Within r²SCAN, SnZnBa (P4/nmm, tetragonal) is found to have a magnetic moment of 0.00 μB/formula unit.

Within r²SCAN, Mo3TiNa2N6 (P63/mcm, hexagonal) is found to have a magnetic moment of 0.00 μB/formula unit.